r2SCAN+D3(BJ) predicts that TeSe2 (C2) (remark: doubtful: two programs disagree under rev-vdW-DF2) has a calculated direct band gap of 0.872 eV.
r²SCAN predicts that Mn4YGe6 (I-42m) has a Mn–Ge nearest-neighbor distance of 2.34 Å and an Y–Mn nearest-neighbor distance of 3.20 Å.
r²SCAN predicts that InPdRuZr (F-43m) has a N(EF) of 0.73 per eV per atom.
r2SCAN+rVV10 with HSE06 band edges predicts that a tetragonal CdSnP2(100)/chalcopyrite MgGeAs2(100) stack, coincidence cell 2 (remark: not checked against measurements) has a valence band offset of CdSnP2 with respect to MgGeAs2 of -0.05 eV and a conduction band offset of CdSnP2 with respect to MgGeAs2 of -0.36 eV.
r²SCAN predicts that ZrCuTlS3 (Cmcm) has a percent change in lattice parameter a per 1% change in volume of 0.22, a per cent change in b-axis length for a unit-cell volume change of 1 per cent of 0.60 and a relative change in cell parameter c (%) for a relative volume change of 1% of 0.18.
r²SCAN predicts that Au4Ba3Ge2 (C2/m) has a real part of the dielectric constant at a wavelength of 633 nm of -4.4 and an imaginary part of the dielectric function at 633 nm of 16.
r²SCAN predicts that RuNi2 (C2/m) has a site magnetic moment (max.) of 0.61 Bohr magnetons, a magnetization of 0.43 T, a spin polarization ratio at the Fermi energy (absolute value) of 31 % and an energy gain of the FM state over the most stable alternative spin configuration of 10 meV per magnetic atom.
r²SCAN predicts that RhNiW (Imm2) has a main component Vzz of the EFG tensor at Rh of 4.74 ×10²¹ V/m² and an EFG asymmetry parameter η at the Rh site of 0.04.
N12 predicts that TaCr3Cu2S8 (P2/m) (remark: not the ground state) has a DOS within ~0.4 eV of EF of 0.264 states/eV per atom, a spin polarisation in the vicinity of the Fermi level of 34.96 % and a largest on-site spin moment of 2.722 Bohr magnetons.
r2SCAN+SOC predicts that hole-type charge carriers in PbCa3H2 (Cmcm) (remark: The undoped crystal's own electrons and holes change the coefficient by 10 μV/K or more up to 10¹⁸ per cm³ at 300 K, up to 10¹⁹ at 600 K and up to 10²⁰ at 900 K, and the second set's often at heavier doping and lower temperature too. Those values, of which some even have their sign reversed, hang on the gap, and on giving electrons and holes the same relaxation time. r2SCAN usually makes a gap too narrow. HSE06 gives these bands a gap of 0.26 eV) has a thermoelectric power (TEP) at 900 K with doping of 1e+18 per cubic centimetre of -100 μV/K, a thermoelectric power (TEP) at 900 K with doping of 1e+19 per cubic centimetre of -69 μV/K, a thermoelectric power (TEP) at 900 K with doping of 1e+20 per cubic centimetre of 145 μV/K and a thermoelectric power (TEP) at 900 K with doping of 1e+21 per cubic centimetre of 115 μV/K.
an estimate of Ce³⁺'s light (r2SCAN+U ΔSCF and a learned potential's force constants) predicts that GdScGe2O7 (C2) has a Ce(III) luminescence Stokes shift (est.) of 0.21 eV and an estimated bandwidth of each component of the Ce³⁺ emission doublet at 300 K of 192 meV.
r2SCAN+rVV10 predicts that VIrTe4 (Cm) has an elastic modulus c44 of 22.9 GPa, an elastic modulus c55 of 14.0 GPa, an elastic modulus c66 of 27.2 GPa, an elastic modulus c15 of -3.3 GPa, an elastic modulus c25 of -2.8 GPa and an elastic modulus c35 of -18.3 GPa.